r2SCAN+rVV10 run on CuGd2RbSe4 (Cmcm, no. 63) finished: heat capacity per unit mass at constant volume and 298 K = 0.248 kJ/(kg K)
r2SCAN run on Ga5La2Rh3 (Ibam, no. 72) finished: volume-normalized absorption cross section of a small nanosphere in water (400–700 nm) = 17 μm²/μm³, volume-normalized absorption cross section of a small nanosphere in water (700–1350 nm) = 5.8 μm²/μm³
HSE06 run on CuCdF4 (I4/mcm) finished: computed electronic band gap = 5.5 eV
r2SCAN run on CaIn6Mg6 (Immm, no. 71) finished: minimum In–In interatomic distance = 2.95 Å, closest Mg–In contact distance = 2.99 Å, closest Ca–In contact distance = 3.40 Å
r2SCAN run on BaGeIn (P3m1, no. 156) finished: average Bader charge of Ba = 1.23 e, average Bader charge of In = -0.26 e, average Bader charge of Ge = -0.97 e
SevenNet-l3i5 (machine-learned potential) run on Cd4MgSTe4 (I-4m2, no. 119), lattice fixed to that of MgHg4STe4 finished: isotropic shear modulus μ (Hill approximation) = 12.52 GPa, Hill-averaged Young's modulus = 33.42 GPa, single-crystal elastic constant C11 = 55.01 GPa, single-crystal elastic constant C12 = 19.05 GPa, single-crystal elastic constant C13 = 28.52 GPa, single-crystal elastic constant C33 = 41.60 GPa
r2SCAN+rVV10 run on CrS4Sb (C2/m, no. 12) finished: ionisation energy of the monolayer = 6.68 eV, electron affinity of the monolayer = 5.90 eV, layer thickness z_max − z_min from atomic coordinates = 2.88 Å, strain ε of the layer when freed from the bulk = -0.2 %, bulk layer spacing d = 5.83 Å, shortest distance between atoms in adjacent layers = 3.57 Å
HSE06+D3 run on dimorphite (As4S3) (Pnma, no. 62), biaxially strained by -0.5% in the (001) plane finished: longest S–X distance (X = first-shell neighbor) = 2.235 Å, lattice strain perpendicular to the (001) planes = 0.846 %
HSE06 + SOC run on NaSrAs (P-62m) finished: undoped a-axis Seebeck coefficient at 900 K = -814 uV/K, intrinsic S_cc(900 K) = -471 uV/K
HSE06 run on Fe6Ga2N (P4/mmm, no. 123) finished: maximum local spin moment = 2.830 μ_B
r2SCAN+rVV10 run on chalcopyrite-type ZnSnSb2(100)/cubic ZnTe(100) interface, coincidence cell 2 finished: shortest interatomic distance across the interface = 2.54 Å, interface dipole Δ = -1.16 eV
r2SCAN run on Ge2Ni2U (I4/mmm, no. 139) finished: closest Ni–Ge contact distance = 2.35 Å, closest U–Ni contact distance = 3.14 Å